Simulation summary

Crystal; Symmetry; Functional; SOC-induced valence-band spin splitting [meV]; Valence-band spin-splitting coefficient α [eV Å]; Conduction-electron spin splitting [meV]; Spin-splitting parameter α of the conduction band [eV Å]
rhombohedral C12H18; #148; r2SCAN+SOC; 0.00; 0.00; 0.00; 0.00